At the r2SCAN+U level, NiSiF₆ (nickel fluorosilicate) [R-3] shows an EFG tensor eigenvalue Vzz for F of 15.0 ×10²¹ V/m² and an EFG asymmetry (F) of 0.21.
At the r²SCAN level, Zr2Pt2Cu2InAl [P-4m2] shows an average imaginary part of the interband relative permittivity (800–2500 nm) of 21.
At the r2SCAN+U level, Bi12 Mn1 O20 [C2] shows an energy above hull (E_hull) of 23 meV/atom, a mass density of 9.00 g cm⁻³ and a ΔEf with SOC of -1.244 eV per atom.
At the r²SCAN level, As1 B2 Ru5 Sc2 [P4/mbm] shows an EFG asymmetry (As) of 0.00, an unsigned quadrupole coupling constant (QCC) of As of 77.4 MHz and a highest pure quadrupole resonance frequency of arsenic of 38.7 MHz.